Simulation summary

With HSE06 + spin-orbit coupling, we obtain for hole transport in CaLu$_{2}$O$_{4}$ (calcium lutetium oxide) (Fd$\bar{3}$m, #227) a S at carrier concentration 1e+18 cm⁻³ and T = 600 K of 829 μV/K, a S at carrier concentration 1e+19 cm⁻³ and T = 600 K of 631 μV/K, a S at carrier concentration 1e+20 cm⁻³ and T = 600 K of 432 μV/K and a S at carrier concentration 1e+21 cm⁻³ and T = 600 K of 235 μV/K.

Calculations on hole transport in As$_{2}$SeS$_{2}$ (P2$_{1}$/c, #14) with r2SCAN + spin-orbit coupling (remark: The undoped crystal's own electrons and holes change the coefficient by 10 μV/K or more up to 10¹⁸ per cm³ at 900 K, and the second set's often at heavier doping and lower temperature too. Those values hang on the gap, and on giving electrons and holes the same relaxation time. r2SCAN usually makes a gap too narrow. HSE06 gives these bands a gap of 1.80 eV) yield a S at carrier concentration 1e+18 cm⁻³ and T = 600 K of 659 μV/K, a S at carrier concentration 1e+19 cm⁻³ and T = 600 K of 461 μV/K, a S at carrier concentration 1e+20 cm⁻³ and T = 600 K of 269 μV/K and a S at carrier concentration 1e+21 cm⁻³ and T = 600 K of 106 μV/K.

With r2SCAN + spin-orbit coupling, we obtain for hole transport in NbIrSi (niobium iridium silicide) (Pnma, #62) (remark: The undoped crystal's own electrons and holes change the coefficient by 10 μV/K or more up to 10²¹ per cm³ at 300 K, up to 10²¹ at 600 K and up to 10²¹ at 900 K, and the second set's often at heavier doping and lower temperature too. Those values, of which some even have their sign reversed, hang on the overlap, and on giving electrons and holes the same relaxation time. HSE06 gives these bands no gap) a S at carrier concentration 1e+18 cm⁻³ and T = 600 K of -2 μV/K, a S at carrier concentration 1e+19 cm⁻³ and T = 600 K of -2 μV/K, a S at carrier concentration 1e+20 cm⁻³ and T = 600 K of -2 μV/K and a S at carrier concentration 1e+21 cm⁻³ and T = 600 K of 1 μV/K.

With HSE06 + spin-orbit coupling, we obtain for holes in CsCu3O2 (P-3m1) a S at carrier concentration 1e+18 cm⁻³ and T = 600 K of 691 μV/K, a S at carrier concentration 1e+19 cm⁻³ and T = 600 K of 494 μV/K, a S at carrier concentration 1e+20 cm⁻³ and T = 600 K of 301 μV/K and a S at carrier concentration 1e+21 cm⁻³ and T = 600 K of 129 μV/K.

With HSE06 + spin-orbit coupling, we obtain for holes in BaNb2O6 (Pmma) a S at carrier concentration 1e+18 cm⁻³ and T = 600 K of 794 μV/K, a S at carrier concentration 1e+19 cm⁻³ and T = 600 K of 595 μV/K, a S at carrier concentration 1e+20 cm⁻³ and T = 600 K of 397 μV/K and a S at carrier concentration 1e+21 cm⁻³ and T = 600 K of 198 μV/K.

With r2SCAN + spin-orbit coupling, we obtain for holes in Ag2AuPS4 (Fmm2) a S at carrier concentration 1e+18 cm⁻³ and T = 600 K of 648 μV/K, a S at carrier concentration 1e+19 cm⁻³ and T = 600 K of 451 μV/K, a S at carrier concentration 1e+20 cm⁻³ and T = 600 K of 264 μV/K and a S at carrier concentration 1e+21 cm⁻³ and T = 600 K of 126 μV/K.

Calculations on hole transport in Cd(CH$_{4}$N$_{2}$S)$_{2}$(SCN)$_{2}$ (P$\bar{1}$, #2) with r2SCAN + spin-orbit coupling (remark: The holes are so heavy that they may hop rather than move in bands, which the calculation assumes) yield a S at carrier concentration 1e+18 cm⁻³ and T = 600 K of 841 μV/K, a S at carrier concentration 1e+19 cm⁻³ and T = 600 K of 643 μV/K, a S at carrier concentration 1e+20 cm⁻³ and T = 600 K of 445 μV/K and a S at carrier concentration 1e+21 cm⁻³ and T = 600 K of 248 μV/K.

Calculations on electrons in the conduction band of La$_{2}$H$_{5}$ (lanthanum hydride) (I4$_{1}$/amd, #141) with r2SCAN + spin-orbit coupling (remark: The undoped crystal's own electrons and holes change the coefficient by 10 μV/K or more up to 10²¹ per cm³ at 300 K, up to 10²¹ at 600 K and up to 10²¹ at 900 K, and the second set's often at heavier doping and lower temperature too. Those values hang on the overlap, and on giving electrons and holes the same relaxation time. r2SCAN can close a real gap. HSE06 gives these bands no gap) yield a S at carrier concentration 1e+18 cm⁻³ and T = 600 K of -12 μV/K, a S at carrier concentration 1e+19 cm⁻³ and T = 600 K of -12 μV/K, a S at carrier concentration 1e+20 cm⁻³ and T = 600 K of -12 μV/K and a S at carrier concentration 1e+21 cm⁻³ and T = 600 K of -16 μV/K.

Calculations on electrons in BaSnO2 (P21/c) with r2SCAN + spin-orbit coupling yield a S at carrier concentration 1e+18 cm⁻³ and T = 600 K of -572 μV/K, a S at carrier concentration 1e+19 cm⁻³ and T = 600 K of -376 μV/K, a S at carrier concentration 1e+20 cm⁻³ and T = 600 K of -194 μV/K and a S at carrier concentration 1e+21 cm⁻³ and T = 600 K of -60 μV/K.

Calculations on hole transport in hexagonal WO$_{3}$ (P6/mmm, #191) with r2SCAN + spin-orbit coupling (remark: The undoped crystal's own electrons and holes change the coefficient by 10 μV/K or more up to 10¹⁸ per cm³ at 600 K and up to 10¹⁹ at 900 K, and the second set's often at heavier doping and lower temperature too. Those values, of which some even have their sign reversed, hang on the gap, and on giving electrons and holes the same relaxation time. r2SCAN usually makes a gap too narrow. HSE06 gives these bands a gap of 1.68 eV) yield a S at carrier concentration 1e+18 cm⁻³ and T = 600 K of 772 μV/K, a S at carrier concentration 1e+19 cm⁻³ and T = 600 K of 586 μV/K, a S at carrier concentration 1e+20 cm⁻³ and T = 600 K of 388 μV/K and a S at carrier concentration 1e+21 cm⁻³ and T = 600 K of 190 μV/K.

With HSE06 + spin-orbit coupling, we obtain for electrons in the conduction band of PtSr$_{8}$Si$_{2}$O$_{14}$ (C2, #5) a S at carrier concentration 1e+18 cm⁻³ and T = 600 K of -724 μV/K, a S at carrier concentration 1e+19 cm⁻³ and T = 600 K of -526 μV/K, a S at carrier concentration 1e+20 cm⁻³ and T = 600 K of -326 μV/K and a S at carrier concentration 1e+21 cm⁻³ and T = 600 K of -118 μV/K.

Calculations on electrons in the conduction band of KH$_{4}$C$_{2}$PO$_{6}$ (P2$_{1}$, #4) with r2SCAN + spin-orbit coupling (remark: The electrons are so heavy that they may hop rather than move in bands, which the calculation assumes) yield a S at carrier concentration 1e+18 cm⁻³ and T = 600 K of -798 μV/K, a S at carrier concentration 1e+19 cm⁻³ and T = 600 K of -599 μV/K, a S at carrier concentration 1e+20 cm⁻³ and T = 600 K of -400 μV/K and a S at carrier concentration 1e+21 cm⁻³ and T = 600 K of -198 μV/K.

With r2SCAN + spin-orbit coupling, we obtain for electrons in the conduction band of Y$_{2}$ScIn$_{3}$Te$_{6}$ (yttrium scandium indium telluride) (C2/m, #12) (remark: The undoped crystal's own electrons and holes change the coefficient by 10 μV/K or more up to 10²⁰ per cm³ at 300 K, up to 10²¹ at 600 K and up to 10²¹ at 900 K, and the second set's often at heavier doping and lower temperature too. Those values hang on the overlap, and on giving electrons and holes the same relaxation time. r2SCAN can close a real gap. HSE06 gives these bands no gap) a S at carrier concentration 1e+18 cm⁻³ and T = 600 K of -14 μV/K, a S at carrier concentration 1e+19 cm⁻³ and T = 600 K of -21 μV/K, a S at carrier concentration 1e+20 cm⁻³ and T = 600 K of -70 μV/K and a S at carrier concentration 1e+21 cm⁻³ and T = 600 K of -88 μV/K.

Calculations on electrons in the conduction band of LiGaMo$_{2}$O$_{8}$ (lithium gallium molybdenum oxide) (P$\bar{1}$, #2) with r2SCAN + spin-orbit coupling (remark: The electrons are so heavy that they may hop rather than move in bands, which the calculation assumes) yield a S at carrier concentration 1e+18 cm⁻³ and T = 600 K of -785 μV/K, a S at carrier concentration 1e+19 cm⁻³ and T = 600 K of -586 μV/K, a S at carrier concentration 1e+20 cm⁻³ and T = 600 K of -388 μV/K and a S at carrier concentration 1e+21 cm⁻³ and T = 600 K of -185 μV/K.

Calculations on hole transport in α-BeSO$_{4}$ with HSE06 + spin-orbit coupling (remark: The holes are so heavy that they may hop rather than move in bands, which the calculation assumes) yield a S at carrier concentration 1e+18 cm⁻³ and T = 600 K of 909 μV/K, a S at carrier concentration 1e+19 cm⁻³ and T = 600 K of 711 μV/K, a S at carrier concentration 1e+20 cm⁻³ and T = 600 K of 512 μV/K and a S at carrier concentration 1e+21 cm⁻³ and T = 600 K of 314 μV/K.

Calculations on hole transport in Na$_{7}$Al$_{3}$O$_{8}$ (sodium aluminum oxide) (P$\bar{1}$, #2) with r2SCAN + spin-orbit coupling (remark: The holes are so heavy that they may hop rather than move in bands, which the calculation assumes) yield a S at carrier concentration 1e+18 cm⁻³ and T = 600 K of 799 μV/K, a S at carrier concentration 1e+19 cm⁻³ and T = 600 K of 601 μV/K, a S at carrier concentration 1e+20 cm⁻³ and T = 600 K of 402 μV/K and a S at carrier concentration 1e+21 cm⁻³ and T = 600 K of 202 μV/K.